Calculated properties

Pt(SO4)2 (C2/m)
functional: r2SCAN+rVV10 shifted to the HSE06 gap
RI at 589 nm (along b): 1.70
refractive index n at 47° from [100] (λ = 589 nm): 2.11
refractive index at 589 nm at 36° to the c axis: 2.15

C8H11N5O4 (P-1)
functional: r2SCAN+rVV10 shifted to the HSE06 gap
refractive index n at 29° from [100] (λ = 589 nm): 1.49
refractive index n at 42° from [010] (λ = 589 nm): 1.76
refractive index at 589 nm at 41° to the c axis: 2.00

HfEr2K2Se6 (C2/m)
functional: r2SCAN+rVV10 shifted to the HSE06 gap
index of refraction at 589 nm for light polarized perpendicular to the ab-plane: 2.36
refractive index along the a axis at 589 nm: 2.66
RI at 589 nm (along b): 2.68

C8H8DyNO9 (P-1)
functional: r2SCAN+rVV10 shifted to the HSE06 gap
refractive index n at 15° from [100] (λ = 589 nm): 1.53
refractive index n at 53° from [010] (λ = 589 nm): 1.84
refractive index at 589 nm at 33° to the c axis: 1.87